Simulation summary

With DFT (r2SCAN), we obtain for Li4ZnBeO4 in I222 a cell volume V of 177.0 Å³, a number of atoms in the cell of 20 and a volume per atom of 8.850 Å³.